## Fe4YGe6 (I-42m)
r2SCAN meta-GGA results
Bader partial charge averaged over Y sites: 1.72 e
Bader partial charge averaged over Fe sites: -0.14 e
Bader partial charge averaged over Ge sites: -0.20 e

## BiNiMg (P4/nmm)
r2SCAN meta-GGA results
Bader partial charge averaged over Mg sites: 1.57 e
Bader partial charge averaged over Ni sites: -0.71 e
Bader partial charge averaged over Bi sites: -0.86 e

## NaMg(SO4)F (C2/c)
r2SCAN meta-GGA results
Bader partial charge averaged over Na sites: 0.91 e
Bader partial charge averaged over Mg sites: 1.79 e
Bader partial charge averaged over S sites: 4.10 e
Bader partial charge averaged over O sites: -1.48 e
Bader partial charge averaged over F sites: -0.89 e

## ordered Mg0.25Zn0.75Au (P4/mmm)
r2SCAN meta-GGA results
Bader partial charge averaged over Mg sites: 1.64 e
Bader partial charge averaged over Au sites: -0.84 e
Bader partial charge averaged over Zn sites: 0.58 e

## Pd3Sc2Ge2 (C2/m)
r2SCAN meta-GGA results
Bader partial charge averaged over Sc sites: 1.63 e
Bader partial charge averaged over Pd sites: -0.67 e
Bader partial charge averaged over Ge sites: -0.63 e

## InRh6Mn5 (Immm)
r2SCAN meta-GGA results
Bader partial charge averaged over Mn sites: 0.83 e
Bader partial charge averaged over Rh sites: -0.79 e
Bader partial charge averaged over In sites: 0.62 e

## Cu3Sc2 (Cmce)
r2SCAN meta-GGA results
Bader partial charge averaged over Sc sites: 1.50 e
Bader partial charge averaged over Cu sites: -1.00 e

## Ca6Ir7Al16 (Fm-3m)
r2SCAN meta-GGA results
Bader partial charge averaged over Ca sites: 1.29 e
Bader partial charge averaged over Ir sites: -4.53 e
Bader partial charge averaged over Al sites: 1.56 e

## CrNaGe2O6 (C2/c)
r2SCAN+U results
Bader partial charge averaged over Na sites: 0.89 e
Bader partial charge averaged over Cr sites: 1.93 e
Bader partial charge averaged over Ge sites: 2.50 e
Bader partial charge averaged over O sites: -1.30 e

## TiRhIrPt (Pmmm)
r2SCAN meta-GGA results
Bader partial charge averaged over Ti sites: 1.63 e
Bader partial charge averaged over Rh sites: -0.28 e
Bader partial charge averaged over Ir sites: -0.62 e
Bader partial charge averaged over Pt sites: -0.74 e

## ZrCu2Te3 (P2_1/m)
r2SCAN+rVV10 results
Bader partial charge averaged over Cu sites: 0.04 e
Bader partial charge averaged over Zr sites: 1.69 e
Bader partial charge averaged over Te sites: -0.59 e

## Au4AgBa5 (P4/mmm)
r2SCAN meta-GGA results
Bader partial charge averaged over Ba sites: 1.21 e
Bader partial charge averaged over Ag sites: -1.05 e
Bader partial charge averaged over Au sites: -1.25 e

## BiSnAu2 (R-3m)
r2SCAN meta-GGA results
Bader partial charge averaged over Au sites: -0.69 e
Bader partial charge averaged over Sn sites: 0.78 e
Bader partial charge averaged over Bi sites: 0.61 e

## C6H5NS4 (P2_1/c)
r2SCAN+rVV10 results
Bader partial charge averaged over C sites: -0.04 e
Bader partial charge averaged over H sites: 0.11 e
Bader partial charge averaged over N sites: -1.33 e
Bader partial charge averaged over S sites: 0.25 e

## BiRhBa (C2/m)
r2SCAN+rVV10 results
Bader partial charge averaged over Ba sites: 1.24 e
Bader partial charge averaged over Rh sites: -0.77 e
Bader partial charge averaged over Bi sites: -0.48 e

## Ga12Mg (Im-3)
r2SCAN meta-GGA results
Bader partial charge averaged over Mg sites: 1.58 e
Bader partial charge averaged over Ga sites: -0.13 e